Computed values

Calculations on C16H16N2O3 [P-1] with r2SCAN+rVV10 yield an electron mass (at 14° from the normal to the bc plane) of 3.1 m_e, an electron mass (at 15° from c) of 6.0 m_e and an electron mass (at 8° from the normal to the ac plane) of 43 m_e.
Calculations on CsK₃S₂ [#115] with r2SCAN+rVV10 yield a mean Bader basin volume (Cs) of 39.3 Å³, a mean Bader basin volume (K) of 24.1 Å³ and a mean Bader basin volume (S) of 46.1 Å³.
With r2SCAN+rVV10 shifted to the HSE06 gap, we obtain for Rb₂NpPu₂S₆ [#12] a refractive index at 589 nm (nearly perpendicular to the ab plane) of 2.09, a refractive index at 589 nm (along b) of 3.24 and a refractive index at 589 nm (at 3° from a) of 3.29.
With r2SCAN+U, we obtain for BaAgCoF6 [P1] a net magnetic moment of 0.0 μB/atom.
With DFT-r2SCAN, we obtain for Ba2CuF7 [C2/c] an electrons per atom (filled shells, Ba 5p) of 5.9, a band centre from the valence band top (filled shells, Ba 5p) of -9.15 eV, an electrons per atom (filled shells, Cu 3d) of 8.8, a band centre from the valence band top (filled shells, Cu 3d) of -2.81 eV, an electrons per atom (filled shells, F 2p) of 5.7 and a band centre from the valence band top (filled shells, F 2p) of -2.08 eV.
Calculations on hole carriers in Ba₃SeS₂ [#164] with r2SCAN + SOC yield a highest power factor over relaxation time (with a coefficient of at least 100 microvolt per K, 300 K) of 17 ×10¹⁰ W/(m K² s).
Calculations on chalcopyrite copper gallium sulfide (carriers: both) with a model fitted to full electron-phonon transport (PBEsol, on bands fitted to HSE06's) yield a best power factor with electrons, as a mean over directions, by a model fitted to full matrix elements of 9.2 μW/(cm K²).
With DFT-r2SCAN, we obtain for BiGaO₃ [#99] an energy above hull of 35 meV/atom, a cohesive energy of 4.40 eV/atom, a density of 8.46 g/cm³ and a formation energy with spin-orbit coupling of -1.570 eV/atom.
Calculations on Ga0.8125Al0.1875N/Ga0.5Al0.5N, strained to Ga0.8125Al0.1875N (101̄0) with HSE06 + SOC yield an electron barrier from the first layer into the second of 0.325 eV, a theoretical first layer's gap of 3.62 eV and a theoretical second layer's gap of 4.11 eV.
With HISS, we obtain for the (110) surface plane of TaMnCo₂ [#225] (film thickness 4.2 Å) a density of states within about 0.2 eV of the Fermi level of 0.247 states/eV per atom, a spin polarisation near the Fermi level of 39.34 % and a largest spin moment on one atom of 4.282 μB.
Calculations on elpasolite Cs2NaLaBr6 [Fm-3m] with r2SCAN+rVV10 yield an energy above hull of 24 meV/atom, a cohesive energy of 3.69 eV/atom and a density of 4.00 g/cm³. Experiment gives Cs2NaLaBr6 (elpasolite) a density of 3.93 g/cm³ (single crystal, Ce-doped).
With DFT-r2SCAN, we obtain for SmMo₂SbO₉ [#15] (remark: 4f levels left out) an energy above hull of 0.0 meV/atom, a density of 4.81 g/cm³ and a formation energy with spin-orbit coupling of -2.379 eV/atom.
Calculations on CoCrO4H2 [P-3m1] with DFT-HSE06 yield a theoretical band gap of 3.7 eV.
Calculations on silica [#8] with DFT-r2SCAN yield an electron Frohlich coupling of 2.15, an electron polaron binding of 216 meV, an electron polaron mass of 1.0 m_e, a hole Frohlich coupling of 31.9 and a mean longitudinal polar phonon of 98 meV.
Calculations on 6H-perovskite Ba₃NiIr₂O₉ with DFT-r2SCAN yield a states at Fermi level with spin-orbit coupling of 0.29 per eV per atom.
Calculations on CrMn6SnN2 [P4/mmm] with DFT-r2SCAN yield a resistivity times mean free path along worst axis of 24.9 ×10⁻¹⁶ Ω m² and a spin polarisation of current of 26 %.